In2Au3Pt in C2/m
functional: r2SCAN
DOS at EF with SOC: 0.32 per eV per atom